DFT results

compound  space group  method  remark  total spin moment [μB/formula unit]
Ti3Ru  #225  r²SCAN-L  other calculations of this phase find no net moment  2.72
Pb15TiO17  #25  r²SCAN+rVV10  -  0.00
YMn2O4  #88  DFT-r2SCAN  -  0.00
NiMnF6  #148  PBE+U  -  5.00
KAg2MnBr8  #2  r²SCAN+U+rVV10  -  4.48
Li2Pb2Te3  #166  DFT-r2SCAN  -  0.00
Ru2VSi  #225  SCAN  in its own antiferromagnetic order  0.00
ZnH(OH)  Pnma  DFT-r2SCAN  -  0.00